Simulation summary

Crystal  Space group  Case  Functional  γ_avg [J/m²]  Mean direction-averaged surface stress (tensile positive) [N/m]
Cu2Ga2SeTe3  C2  (001) surface plane, Cu-terminated, with Te beneath and, on the other side, Te-terminated, with Ga beneath  r2SCAN+rVV10  0.58  0.3